1. KIrIn3 in Pm-3m: r2SCAN meta-GGA PDOS(EF) of iridium 5d orbitals per eV per atom of Ir 0.88, PDOS(EF) of indium 5s orbitals per eV per atom of In 0.029, PDOS(EF) of indium 5p orbitals per eV per atom of In 0.62
2. AuMo2Ta3 in P4/mmm: r2SCAN meta-GGA PDOS(EF) of tantalum 5d orbitals per eV per atom of Ta 1.02, PDOS(EF) of molybdenum 4d orbitals per eV per atom of Mo 0.69, PDOS(EF) of gold 5d orbitals per eV per atom of Au 0.32
3. RhNiBaAs2 in I-4m2: r2SCAN meta-GGA PDOS(EF) of barium 5d orbitals per eV per atom of Ba 0.57, PDOS(EF) of nickel 3d orbitals per eV per atom of Ni 1.06, PDOS(EF) of rhodium 4d orbitals per eV per atom of Rh 1.03, PDOS(EF) of arsenic 4s orbitals per eV per atom of As 0.032, PDOS(EF) of arsenic 4p orbitals per eV per atom of As 0.54
4. IrRh2YC in P4/mmm: r2SCAN meta-GGA PDOS(EF) of yttrium 4d orbitals per eV per atom of Y 0.013, PDOS(EF) of rhodium 4d orbitals per eV per atom of Rh 0.21, PDOS(EF) of iridium 5d orbitals per eV per atom of Ir 0.12, PDOS(EF) of carbon 2p orbitals per eV per atom of C 0.15
5. Y5Sb4Te in I4/mmm: r2SCAN+rVV10 PDOS(EF) of yttrium 4d orbitals per eV per atom of Y 0.33, PDOS(EF) of antimony 5s orbitals per eV per atom of Sb 0.001, PDOS(EF) of antimony 5p orbitals per eV per atom of Sb 0.060, PDOS(EF) of tellurium 5s orbitals per eV per atom of Te 0.003, PDOS(EF) of tellurium 5p orbitals per eV per atom of Te 0.050
6. Mg4Ag3 in R-3: r2SCAN meta-GGA PDOS(EF) of silver 4d orbitals per eV per atom of Ag 0.023
7. Ga3ZnY3Ge2 in P-62m: r2SCAN meta-GGA PDOS(EF) of yttrium 4d orbitals per eV per atom of Y 0.55, PDOS(EF) of zinc 3d orbitals per eV per atom of Zn 0.017, PDOS(EF) of gallium 4s orbitals per eV per atom of Ga 0.035, PDOS(EF) of gallium 4p orbitals per eV per atom of Ga 0.17, PDOS(EF) of germanium 4s orbitals per eV per atom of Ge 0.009, PDOS(EF) of germanium 4p orbitals per eV per atom of Ge 0.18
8. RuSbP in P21/c: r2SCAN meta-GGA PDOS(EF) of ruthenium 4d orbitals per eV per atom of Ru 0.68, PDOS(EF) of antimony 5s orbitals per eV per atom of Sb 0.019, PDOS(EF) of antimony 5p orbitals per eV per atom of Sb 0.44, PDOS(EF) of phosphorus 3p orbitals per eV per atom of P 0.32